PBE (216 sites) gives the NV⁻ defect with cap-site Ge in diamond strained by (−2%, −0.2%, 0%) a longitudinal zero-field splitting of 2311 MHz and a ¹³C Fermi contact term at C1 of 134 MHz.

PBE (216 sites) gives NV⁻ in 3C-SiC with side Sn+Sn+Sn at (+2, +2, −2)% strain a longitudinal zero-field splitting of 1026 MHz, a ¹³C Fermi contact term at C1 of 75.1 MHz and a dipolar hf parameter b (¹³C, C1) of 20.7 MHz.